Computed values

NdFe5Ga7 in Imm2 | DFT-r2SCAN | unit cell volume (26 atoms) 388.7 Å³ | volume per atom 14.95 Å³
KO2I in C2/c | DFT-PBEsol | unit cell volume 338.1 Å³ | number of atoms in the cell 16
Mn2PtAl3 in P4/mmm | DFT-PBEsol | unit cell volume 77.09 Å³ | number of formula units Z 1 | volume per atom 12.85 Å³
Al3BP4 in Amm2 | DFT-HSE06 | unit cell volume (16 atoms) 290.8 Å³
Mn2Au3Si in P21/m | DFT-r2SCAN | unit cell volume 1259 Å³ | number of atoms in the cell 72
Zr5ZnPb3 in P6_3/mcm | DFT-r2SCAN | unit cell volume (Z = 2) 396.5 Å³ | volume per atom 22.03 Å³
ZrSc7Si in Fmm2 | MACE-MPA-0 (machine-learned potential) | unit cell volume 801.6 Å³ | number of atoms in the cell 36 | volume per atom 22.27 Å³
SrPd2Al in P6_3/mmc | DFT-r2SCAN | unit cell volume (8 atoms) 176.5 Å³ | volume per atom 22.06 Å³
alpha-trimagnesium dibismuthide | DFT-r2SCAN | unit cell volume 139.6 Å³ | number of atoms in the cell 5
K2Li2Ti3Te6 in R-3m | DFT-r2SCAN | unit cell volume (hexagonal axes, 39 atoms) 1092 Å³
Si2GeC in Cm | PET-MAD-S 1.6 (machine-learned potential) | unit cell volume 240.2 Å³ | number of formula units Z 4 | volume per atom 15.01 Å³
GaAlS3 in P31c | r²SCAN+rVV10 | unit cell volume 1415 Å³ | number of atoms in the cell 70
MgHf3N4 in Pm-3m | PET-OMAD-S (machine-learned potential) | unit cell volume 88.92 Å³ | number of formula units Z 1
CsTlSb2O4 in P-1 | r²SCAN+rVV10 | unit cell volume 348.5 Å³ | number of atoms in the cell 16
ReMoO6 in P6/mmm | DFT-r2SCAN | unit cell volume (Z = 3) 351.4 Å³
Mg2BeCd2HgTe6 in Pm | DFT-r2SCAN | unit cell volume 389.2 Å³ | number of atoms in the cell 12